Computed values

PET-OMAD-S (machine-learned potential) run on orthorhombic AuTa₄ (Fmmm), (010)-plane biaxial strain: -1% finished: volume = 17 Å³ per atom
PET-MAD-S 1.6 (machine-learned potential) run on monoclinic Sn₅Ag₃ (Cm) finished: volume = 24 Å³ per atom
PET-OMat-S (machine-learned potential) run on orthorhombic ordered Ge₀.₅Si₀.₅O₂ (Cmmm), at a pressure of 6 GPa finished: volume = 9 Å³ per atom
SevenNet-l3i5 (machine-learned potential) run on cubic Cu₄FeHf (F-43m) finished: volume = 13 Å³ per atom
r²SCAN run on MgCdPb2N4 (I-4) finished: volume = 16 Å³ per atom
r2SCAN+SOC run on monoclinic Ta₆C₅ (C2/m), (001)-plane biaxial strain: -1% finished: volume = 12 Å³ per atom
r²SCAN run on tetragonal HfSc₂Sr₂Ba₂Li₂O₈Te₂ (I4/mmm) finished: volume = 17 Å³ per atom
r²SCAN run on ZrTaAl6 (P4/mmm) finished: volume = 17 Å³ per atom
vdW-DF2 run on InAl3N2As2 (P3m1), -1% biaxial strain in the (11-20) plane finished: volume = 19 Å³ per atom
LDA run on trigonal YCsSe₂ (P-3m1) finished: volume = 30 Å³ per atom
r²SCAN run on rhombohedral ordered Hf₀.₇₅Ti₀.₂₅Fe₂ (R3m) (remark: doubtful) finished: volume = 14 Å³ per atom
r2SCAN+SOC run on cubic Ti₃TaC₄ (Pm-3m) finished: volume = 10 Å³ per atom